DFT results

1. Ca2MgAsN (P4/mmm): optB86b-vdW cell volume V (5 atoms) 95.49 Å³, volume per atom 19.10 Å³
2. Ti4CN3 (R-3m): PBEsol unit-cell volume (hexagonal axes, 24 atoms) 226.9 Å³
3. CuAu3Zn8 (Fmmm): r²SCAN unit-cell volume (Z = 4) 769.9 Å³
4. ZnInSn (P4/nmm): rev-vdW-DF2 cell volume V 148.3 Å³, number of atoms in the cell 6
5. Ti3S (Cmcm): r2SCAN+SOC volume of the unit cell 240.1 Å³, number of formula units Z 4
6. Li2Mg2BiAs (P-4m2): PET-OMAD-S (machine-learned potential) volume of the conventional unit cell (Z = 1) 134.3 Å³
7. In6Sb2SeS3 (Amm2): PET-OMAD-S (machine-learned potential) cell volume V 582.3 Å³, number of formula units Z 2
8. Ba6Ni5S15 (R32): r²SCAN volume of the conventional unit cell (hexagonal axes, Z = 3) 1788 Å³, volume per atom 22.92 Å³
9. NaBrO3 (R3c): r²SCAN cell volume (hexagonal axes) 440.7 Å³, number of formula units Z 6
10. HfMo5 (Cmmm): PBEsol unit cell volume 191.8 Å³, number of atoms in the cell 12
11. Fe2CoNi (P4mm): MACE-MPA-0 (machine-learned potential) unit cell volume 138.2 Å³, number of formula units Z 3
12. SrZn2Ge2 (C2/m): r²SCAN volume of the conventional unit cell (10 atoms) 202.2 Å³